DFT results

r²SCAN gives HoNiCu<sub>4</sub> in P-6m2, #187 a unit cell volume (6 atoms) of 84.12 Å³ and a volume per atom of 14.02 Å³.
PET-OMat-S (machine-learned potential) predicts that Mn7P4 in P-6m2 has a unit cell volume (11 atoms) of 131.2 Å³.